Compound; Symmetry; Method; Result
Pt4RhCo3; #51; r²SCAN; "plasma frequency 4.32 eV; rms Fermi velocity 3.55 ×10⁵ m/s; resistivity times mean free path 11.2 ×10⁻¹⁶ Ω m²; lowest plasma frequency 3.45 eV; highest plasma frequency 5.16 eV; resistivity times mean free path along best axis 8.22 ×10⁻¹⁶ Ω m²"
FeCrY2; #160; r²SCAN; "plasma frequency 2.03 eV; rms Fermi velocity 2.11 ×10⁵ m/s; resistivity times mean free path 28.0 ×10⁻¹⁶ Ω m²; lowest plasma frequency 0.42 eV; highest plasma frequency 2.47 eV; resistivity times mean free path along best axis 19.1 ×10⁻¹⁶ Ω m²"
CrMn3Mg2S8; #12; r²SCAN; "plasma frequency 1.42 eV; rms Fermi velocity 2.74 ×10⁵ m/s; resistivity times mean free path 72.1 ×10⁻¹⁶ Ω m²; lowest plasma frequency 1.20 eV; highest plasma frequency 1.66 eV; resistivity times mean free path along best axis 49.3 ×10⁻¹⁶ Ω m²"
Sn3Au4Ba2Ge; #115; r²SCAN; "plasma frequency 4.38 eV; rms Fermi velocity 6.68 ×10⁵ m/s; resistivity times mean free path 18.2 ×10⁻¹⁶ Ω m²; lowest plasma frequency 2.94 eV; highest plasma frequency 4.95 eV; resistivity times mean free path along best axis 14.1 ×10⁻¹⁶ Ω m²"
Al2TiMg; #123; r²SCAN; "plasma frequency 3.03 eV; rms Fermi velocity 4.80 ×10⁵ m/s; resistivity times mean free path 27.8 ×10⁻¹⁶ Ω m²; lowest plasma frequency 2.66 eV; highest plasma frequency 3.65 eV; resistivity times mean free path along best axis 19.5 ×10⁻¹⁶ Ω m²"
NbZr3Hf2N6; #12; r²SCAN; "plasma frequency 5.86 eV; rms Fermi velocity 7.14 ×10⁵ m/s; resistivity times mean free path 11.1 ×10⁻¹⁶ Ω m²; lowest plasma frequency 5.27 eV; highest plasma frequency 6.49 eV; resistivity times mean free path along best axis 9.54 ×10⁻¹⁶ Ω m²"
Mg2AgGa2Al2; C2/m; r²SCAN; "plasma frequency 6.82 eV; rms Fermi velocity 10.6 ×10⁵ m/s; resistivity times mean free path 11.6 ×10⁻¹⁶ Ω m²; lowest plasma frequency 6.00 eV; highest plasma frequency 7.64 eV; resistivity times mean free path along best axis 9.66 ×10⁻¹⁶ Ω m²"
Fe7Mn6; #166; r²SCAN; "plasma frequency 1.96 eV; rms Fermi velocity 1.89 ×10⁵ m/s; resistivity times mean free path 28.1 ×10⁻¹⁶ Ω m²; lowest plasma frequency 0.85 eV; highest plasma frequency 2.32 eV; resistivity times mean free path along best axis 20.0 ×10⁻¹⁶ Ω m²"
Ag4F3; #38; r²SCAN; "plasma frequency 2.81 eV; rms Fermi velocity 4.18 ×10⁵ m/s; resistivity times mean free path 30.4 ×10⁻¹⁶ Ω m²; lowest plasma frequency 0.48 eV; highest plasma frequency 3.70 eV; resistivity times mean free path along best axis 17.9 ×10⁻¹⁶ Ω m²"
Zn6PdLa; #123; r²SCAN; "plasma frequency 4.67 eV; rms Fermi velocity 5.44 ×10⁵ m/s; resistivity times mean free path 13.8 ×10⁻¹⁶ Ω m²; lowest plasma frequency 4.15 eV; highest plasma frequency 4.92 eV; resistivity times mean free path along best axis 12.2 ×10⁻¹⁶ Ω m²"
GaPd3Ag3O8; #12; r²SCAN; "plasma frequency 0.28 eV; rms Fermi velocity 1.21 ×10⁵ m/s; resistivity times mean free path 844 ×10⁻¹⁶ Ω m²; lowest plasma frequency 0.20 eV; highest plasma frequency 0.32 eV; resistivity times mean free path along best axis 658 ×10⁻¹⁶ Ω m²"
cubic PbBaO3; #221; r²SCAN; "plasma frequency 1.38 eV; rms Fermi velocity 3.11 ×10⁵ m/s; resistivity times mean free path 117 ×10⁻¹⁶ Ω m²"
GaRhNi2; #123; r²SCAN; "plasma frequency 5.28 eV; rms Fermi velocity 4.36 ×10⁵ m/s; resistivity times mean free path 8.64 ×10⁻¹⁶ Ω m²; lowest plasma frequency 4.62 eV; highest plasma frequency 5.58 eV; resistivity times mean free path along best axis 8.29 ×10⁻¹⁶ Ω m²"
In4YBa3; #123; r²SCAN; "plasma frequency 3.20 eV; rms Fermi velocity 4.73 ×10⁵ m/s; resistivity times mean free path 25.2 ×10⁻¹⁶ Ω m²; lowest plasma frequency 2.64 eV; highest plasma frequency 3.44 eV; resistivity times mean free path along best axis 21.5 ×10⁻¹⁶ Ω m²"
PtTi4C2; #63; r²SCAN; "plasma frequency 3.47 eV; rms Fermi velocity 3.62 ×10⁵ m/s; resistivity times mean free path 15.9 ×10⁻¹⁶ Ω m²; lowest plasma frequency 1.93 eV; highest plasma frequency 5.16 eV; resistivity times mean free path along best axis 7.71 ×10⁻¹⁶ Ω m²"
Ni2TmB2C; #139; r²SCAN; "plasma frequency 4.78 eV; rms Fermi velocity 4.02 ×10⁵ m/s; resistivity times mean free path 9.81 ×10⁻¹⁶ Ω m²; lowest plasma frequency 4.53 eV; highest plasma frequency 4.90 eV; resistivity times mean free path along best axis 9.53 ×10⁻¹⁶ Ω m²"
PdYSi3; #10; r²SCAN; "plasma frequency 3.82 eV; rms Fermi velocity 6.71 ×10⁵ m/s; resistivity times mean free path 24.1 ×10⁻¹⁶ Ω m²; lowest plasma frequency 2.47 eV; highest plasma frequency 4.59 eV; resistivity times mean free path along best axis 17.4 ×10⁻¹⁶ Ω m²"
CuTi2Te4; Fd-3m; r²SCAN+rVV10; "plasma frequency 1.64 eV; rms Fermi velocity 2.30 ×10⁵ m/s; resistivity times mean free path 45.2 ×10⁻¹⁶ Ω m²; spin polarisation of current 76 %"
Hg2NaK3F9; #164; r²SCAN; "plasma frequency 0.74 eV; rms Fermi velocity 1.57 ×10⁵ m/s; resistivity times mean free path 149 ×10⁻¹⁶ Ω m²; lowest plasma frequency 0.45 eV; highest plasma frequency 0.85 eV; resistivity times mean free path along best axis 118 ×10⁻¹⁶ Ω m²"
SnMoO2; P2/c; r²SCAN+U+rVV10; "plasma frequency 5.81 eV; rms Fermi velocity 13.2 ×10⁵ m/s; resistivity times mean free path 19.3 ×10⁻¹⁶ Ω m²; lowest plasma frequency 0.50 eV; highest plasma frequency 7.21 eV; resistivity times mean free path along best axis 12.7 ×10⁻¹⁶ Ω m²"
In4MnLa; #51; r²SCAN; "plasma frequency 2.45 eV; rms Fermi velocity 4.06 ×10⁵ m/s; resistivity times mean free path 36.7 ×10⁻¹⁶ Ω m²; lowest plasma frequency 1.94 eV; highest plasma frequency 2.74 eV; resistivity times mean free path along best axis 29.1 ×10⁻¹⁶ Ω m²"
GaNi4Ca2Si3; #115; r²SCAN; "plasma frequency 4.76 eV; rms Fermi velocity 4.79 ×10⁵ m/s; resistivity times mean free path 10.7 ×10⁻¹⁶ Ω m²; lowest plasma frequency 3.89 eV; highest plasma frequency 5.14 eV; resistivity times mean free path along best axis 8.85 ×10⁻¹⁶ Ω m²"
Sn4PdCa; #11; r²SCAN; "plasma frequency 4.47 eV; rms Fermi velocity 6.55 ×10⁵ m/s; resistivity times mean free path 17.6 ×10⁻¹⁶ Ω m²; lowest plasma frequency 3.95 eV; highest plasma frequency 4.83 eV; resistivity times mean free path along best axis 14.7 ×10⁻¹⁶ Ω m²"
Ga3ZnPd4Ba2; #115; r²SCAN; "plasma frequency 4.64 eV; rms Fermi velocity 6.06 ×10⁵ m/s; resistivity times mean free path 14.5 ×10⁻¹⁶ Ω m²; lowest plasma frequency 3.57 eV; highest plasma frequency 5.10 eV; resistivity times mean free path along best axis 11.8 ×10⁻¹⁶ Ω m²"